First-principles data

## rubidium thioarsenate (space group I-43m, no. 217)
r2SCAN+rVV10 shifted to the HSE06 gap results
lowest photon energy with direct absorption coefficient α_dir ≥ 10 μm⁻¹: 4.00 eV
coefficient of direct absorption for 589 nm light: 0.00 per μm
ideal PCE at 0.5 μm absorber thickness (direct transitions only): 0.4 %

## TlTcH2Cl8 (space group C2/m)
r2SCAN+rVV10 shifted to the HSE06 gap results
lowest photon energy with direct absorption coefficient α_dir ≥ 10 μm⁻¹: 1.17 eV
ideal PCE at 0.5 μm absorber thickness (direct transitions only): 15.5 %

## Sr2MnTaO6 (space group I4/mmm)
r2SCAN+U shifted to the HSE06 gap results
lowest photon energy with direct absorption coefficient α_dir ≥ 10 μm⁻¹: 5.07 eV
coefficient of direct absorption for 589 nm light: 0.00 per μm

## Rb2LiSbF6 (space group Fm-3m, no. 225)
r2SCAN shifted to the HSE06 gap results
lowest photon energy with direct absorption coefficient α_dir ≥ 10 μm⁻¹: 5.79 eV
coefficient of direct absorption for 589 nm light: 0.00 per μm
ideal PCE at 0.5 μm absorber thickness (direct transitions only): 0.0 %

## Rb2ZnNiF6 (space group Fm-3m)
r2SCAN+U shifted to the HSE06 gap results
lowest photon energy with direct absorption coefficient α_dir ≥ 10 μm⁻¹: 7.05 eV
coefficient of direct absorption for 589 nm light: 0.00 per μm
ideal PCE at 0.5 μm absorber thickness (direct transitions only): 0.0 %

## Cs2CuICl6 (space group I4/mmm, no. 139)
r2SCAN+rVV10 shifted to the HSE06 gap results
lowest photon energy with direct absorption coefficient α_dir ≥ 10 μm⁻¹: 0.87 eV
ideal PCE at 0.5 μm absorber thickness (direct transitions only): 22.5 %

## TlIn2WF8 (space group C2/m)
r2SCAN+U shifted to the HSE06 gap results
lowest photon energy with direct absorption coefficient α_dir ≥ 10 μm⁻¹: 1.01 eV
ideal PCE at 0.5 μm absorber thickness (direct transitions only): 19.2 %

## Na3SbSe3 (space group P213)
r2SCAN+rVV10 shifted to the HSE06 gap results
lowest photon energy with direct absorption coefficient α_dir ≥ 10 μm⁻¹: 2.80 eV
coefficient of direct absorption for 589 nm light: 0.00 per μm
ideal PCE at 0.5 μm absorber thickness (direct transitions only): 7.1 %

## EuCrGeO5 (space group Pbam)
r2SCAN+U shifted to the HSE06 gap results
lowest photon energy with direct absorption coefficient α_dir ≥ 10 μm⁻¹: 1.83 eV
coefficient of direct absorption for 589 nm light: 42 per μm
ideal PCE at 0.5 μm absorber thickness (direct transitions only): 25.7 %

## Na10Be4Si4O17 (space group P-43m, no. 215)
r2SCAN shifted to the HSE06 gap results
lowest photon energy with direct absorption coefficient α_dir ≥ 10 μm⁻¹: 7.40 eV
coefficient of direct absorption for 589 nm light: 0.00 per μm
ideal PCE at 0.5 μm absorber thickness (direct transitions only): 0.0 %

## MgVO2 (space group Fd-3m, no. 227)
r2SCAN+U shifted to the HSE06 gap results
lowest photon energy with direct absorption coefficient α_dir ≥ 10 μm⁻¹: 4.23 eV
coefficient of direct absorption for 589 nm light: 0.00 per μm
ideal PCE at 0.5 μm absorber thickness (direct transitions only): 0.2 %

## Sr3B2N4 (space group Pm-3m)
r2SCAN shifted to the HSE06 gap results
lowest photon energy with direct absorption coefficient α_dir ≥ 10 μm⁻¹: 4.66 eV
coefficient of direct absorption for 589 nm light: 0.00 per μm
ideal PCE at 0.5 μm absorber thickness (direct transitions only): 0.0 %

## CaPaF6 (space group Fm-3m)
r2SCAN shifted to the HSE06 gap results
lowest photon energy with direct absorption coefficient α_dir ≥ 10 μm⁻¹: 5.61 eV
coefficient of direct absorption for 589 nm light: 0.00 per μm
ideal PCE at 0.5 μm absorber thickness (direct transitions only): 0.0 %

## Fr2TlGaF6 (space group Fm-3m, no. 225)
r2SCAN shifted to the HSE06 gap+SOC results
lowest photon energy with direct absorption coefficient α_dir ≥ 10 μm⁻¹: 6.10 eV
coefficient of direct absorption for 589 nm light: 0.00 per μm
ideal PCE at 0.5 μm absorber thickness (direct transitions only): 0.0 %

## sillenite Bi12TiO20
r2SCAN shifted to the HSE06 gap results
lowest photon energy with direct absorption coefficient α_dir ≥ 10 μm⁻¹: 4.09 eV
coefficient of direct absorption for 589 nm light: 0.00 per μm
ideal PCE at 0.5 μm absorber thickness (direct transitions only): 0.0 %

## Na6BaI8 (space group Fm-3m, no. 225)
r2SCAN shifted to the HSE06 gap+SOC results
lowest photon energy with direct absorption coefficient α_dir ≥ 10 μm⁻¹: 5.06 eV
coefficient of direct absorption for 589 nm light: 0.00 per μm
ideal PCE at 0.5 μm absorber thickness (direct transitions only): 0.0 %

## NaMgRhH6 (space group F-43m, no. 216)
r2SCAN shifted to the HSE06 gap results
lowest photon energy with direct absorption coefficient α_dir ≥ 10 μm⁻¹: 5.69 eV
coefficient of direct absorption for 589 nm light: 0.00 per μm
ideal PCE at 0.5 μm absorber thickness (direct transitions only): 0.0 %

## Rb4Mn3SnCl12 (space group Im-3m)
r2SCAN+U+rVV10 shifted to the HSE06 gap results
lowest photon energy with direct absorption coefficient α_dir ≥ 10 μm⁻¹: 4.34 eV
coefficient of direct absorption for 589 nm light: 0.00 per μm
ideal PCE at 0.5 μm absorber thickness (direct transitions only): 0.2 %

## Cs2NaGdCl6 (space group Fm-3m)
r2SCAN+rVV10 shifted to the HSE06 gap results
lowest photon energy with direct absorption coefficient α_dir ≥ 10 μm⁻¹: 7.53 eV
coefficient of direct absorption for 589 nm light: 0.00 per μm
ideal PCE at 0.5 μm absorber thickness (direct transitions only): 0.0 %

## NaY3F10 (space group Fm-3m, no. 225)
r2SCAN shifted to the HSE06 gap results
lowest photon energy with direct absorption coefficient α_dir ≥ 10 μm⁻¹: 9.59 eV
coefficient of direct absorption for 589 nm light: 0.00 per μm
ideal PCE at 0.5 μm absorber thickness (direct transitions only): 0.0 %

## Na6NiF8 (space group Fm-3m)
r2SCAN+U shifted to the HSE06 gap results
lowest photon energy with direct absorption coefficient α_dir ≥ 10 μm⁻¹: 8.17 eV
coefficient of direct absorption for 589 nm light: 0.00 per μm
ideal PCE at 0.5 μm absorber thickness (direct transitions only): 0.0 %

## Cs2Ba2(CO3)3 (space group I2_13, no. 199)
r2SCAN shifted to the HSE06 gap results
lowest photon energy with direct absorption coefficient α_dir ≥ 10 μm⁻¹: 7.59 eV
coefficient of direct absorption for 589 nm light: 0.00 per μm
ideal PCE at 0.5 μm absorber thickness (direct transitions only): 0.0 %